Computed values

When Sb₂OS₂ [Cmc2₁] is calculated with PBEsol, the unit cell volume (20 atoms) is 414.1 Å³.

We ran PBEsol on GeSc2SeTe3 [Imm2] and found that its unit cell volume is 372.3 Å³, its number of atoms in the cell is 14 and its volume per atom is 26.59 Å³.

We ran HSE06 on RbCaCl₃ [R3c] and found that its unit cell volume (hexagonal axes, 30 atoms) is 927.1 Å³.

When Y₄Pd₃Ge [Pmm2] is calculated with r2SCAN, the unit cell volume is 181.4 Å³ and the number of formula units Z is 1.

We ran r2SCAN+rVV10 on Ni₈Ge₂B₃ [Pmmn] and found that its unit cell volume is 253.8 Å³, its number of atoms in the cell is 26 and its volume per atom is 9.760 Å³.

We ran PBEsol on Ca₄As₂BrI [R3̄m] and found that its unit cell volume (hexagonal axes, 24 atoms) is 685.4 Å³ and its volume per atom is 28.56 Å³.

When Pb₂SiGe₂C [P3m1] is calculated with LDA, the unit cell volume is 132.5 Å³ and the number of formula units Z is 1.

We ran GFN1-xTB (tight binding) on Ga₃Al₅PAs₇ [Pm] and found that its unit cell volume is 357.7 Å³ and its number of formula units Z is 1.

We ran r2SCAN+U+rVV10 on BaAgMnCl₆ [P3̄1c] and found that its unit cell volume (Z = 2) is 462.4 Å³ and its volume per atom is 25.69 Å³.

When BiCuSeTe [R3̄m] is calculated with MACE-MPA-0 (machine-learned potential), the unit cell volume (hexagonal axes) is 676.3 Å³ and the number of formula units Z is 6.

We ran SevenNet-l3i5 (machine-learned potential) on Li₂CdSiS₂Se₂ [Fmm2] and found that its unit cell volume is 732.9 Å³ and its number of formula units Z is 4.

When Ni₂RhCu [I4/mmm] is calculated with r2SCAN, the unit cell volume is 93.44 Å³, the number of atoms in the cell is 8 and the volume per atom is 11.68 Å³.